Task: estimate the r2SCAN+U result for CaLaCrTiO6 [Pc].
Answer: elastic modulus c44 110 GPa, elastic modulus c55 104 GPa, elastic modulus c66 105 GPa, elastic modulus c15 2.4 GPa, elastic modulus c25 3.5 GPa and elastic modulus c35 -6.2 GPa